{"formula": "Au1 La2 O4", "sg": "No. 64", "xc": "r²SCAN", "unscreened plasma energy of the conduction electrons [eV]": 3.20, "lowest principal unscreened plasma frequency [eV]": 0.04, "position of the lowest plasmon resonance [eV]": 1.49, "threshold photon energy ħω_ib for interband absorption [eV]": 1.77, "transparency window width above the plasmon energy [eV]": 0.28, "solar absorptance at zero transmittance [%]": 70}
{"formula": "Ag2 Y1", "sg": "No. 139", "xc": "r²SCAN", "volume per atom [Å^3/atom]": 21.2}
{"formula": "Cr1 Cs1 F6 Mg1", "sg": "No. 149", "xc": "r2SCAN+U", "site-resolved magnetic moment (Cr) [μ_B]": 2.42}
{"formula": "C3 Ce2 Mn2", "sg": "No. 12", "xc": "r²SCAN", "N_5d(EF) of Ce in states/(eV·Ce atom)": 0.23, "N_4f(EF) of Ce in states/(eV·Ce atom)": 1.00, "N_3d(EF) of Mn in states/(eV·Mn atom)": 0.37, "N_2p(EF) of C in states/(eV·C atom)": 0.061}
{"formula": "F1 H3 N1 O2 V1", "sg": "No. 7", "xc": "r2SCAN+D4", "computed Eg [eV]": 2.45}
{"formula": "L21 ScCu2Al", "case": "(110) surface plane, terminated by ScCu2Al over ScCu2Al", "xc": "r²SCAN", "average surface stress (fxx + fyy)/2 (positive in tension) [N/m]": 1.9}
{"formula": "Al3 Sn2 Y3", "sg": "No. 63", "xc": "r²SCAN", "absorption cross section per particle volume (C_abs/V) for a small sphere immersed in water, 400 to 700 nm [μm²/μm³]": 13, "absorption cross section per particle volume (C_abs/V) for a small sphere immersed in water, 700 to 1350 nm [μm²/μm³]": 5.6}
{"formula": "Ga2 In3 Mg2", "sg": "No. 2", "xc": "r²SCAN", "heat of formation [eV/atom]": -0.05}